r2SCAN+rVV10 predicts that ZrMoN$_{2}$ (P$\bar{3}$m1, #164) has a cell volume (4 atoms) of 44.16 Å³.

DFT (LDA) predicts that ScAlP$_{2}$ (P3m1, #156) has a cell volume of 89.52 Å³, a number of formula units Z of 1 and a volume per atom of 22.38 Å³.

DFT-PBE predicts that TaW$_{4}$CN$_{4}$ (P$\bar{6}$m2, #187) has a cell volume (10 atoms) of 105.1 Å³.

DFT-r2SCAN predicts that Nd3Ni2Sn7 (Cmmm) has a cell volume of 576.0 Å³ and a number of formula units Z of 2.